{"formula": "Au8Al", "sg": "C2/m", "xc": "DFT-r2SCAN", "volume of the conventional unit cell (Z = 2) [Å³]": 310.0}
{"formula": "S₂Zr", "sg": "R3̄m", "xc": "HSE06+D3(BJ)", "cell volume (hexagonal axes, 9 atoms) [Å³]": 197.3}
{"formula": "Zr6IrBiSb", "sg": "P-6", "xc": "DFT-PBEsol", "unit cell volume (Z = 1) [Å³]": 194.4, "volume per atom [Å³]": 21.60}
{"formula": "F₅HHfK₂", "sg": "Amm2", "xc": "DFT-r2SCAN", "volume of the unit cell (18 atoms) [Å³]": 237.8}
{"formula": "NiRu₂Ti", "sg": "I4̄m2", "xc": "GAM", "volume of the conventional unit cell (Z = 2) [Å³]": 107.8}
{"formula": "HfO₈SiSn₂", "sg": "Cmmm", "xc": "DFT-r2SCAN", "unit-cell volume (24 atoms) [Å³]": 264.9, "volume per atom [Å³]": 11.04}
{"formula": "GaN", "sg": "P6₃/mmc", "xc": "DFT-r2SCAN", "cell volume (4 atoms) [Å³]": 38.56}
{"formula": "SrPt4Bi6", "sg": "C2/c", "xc": "DFT-r2SCAN", "unit cell volume [Å³]": 1204, "number of atoms in the cell": 44}